At the DFT-r2SCAN level, Fe₁₅Rh (Pm3̄m, #221) shows a mean Bader basin volume V_Bader of Fe of 11.6 Å³ and a mean Bader basin volume V_Bader of Rh of 16.3 Å³. According to r2SCAN with HSE06 band edges, the Al_Si defect in BaSi₆ON₈ (Imm2, #44) (4d position, fractional coordinates 0, 0.34, 0.46, optimal growth conditions for forming this defect) (remark: further charges may be stable) has a defect formation energy at mid-gap of 0.22 eV.